DFT results

CaRh2O4 in #62 by a learned potential, on slabs that it relaxed and DFT didn't -> mean surface energy of the equilibrium shape, from slabs that a learned potential relaxed and DFT didn't 2.17 J/m², share of the equilibrium shape on its main form of face, from slabs that a learned potential relaxed and DFT didn't 20 %, flatness of the equilibrium shape, from slabs that a learned potential relaxed and DFT didn't 1.04, elongation of the equilibrium shape, from slabs that a learned potential relaxed and DFT didn't 1.06, sphericity of the equilibrium shape, from slabs that a learned potential relaxed and DFT didn't 0.951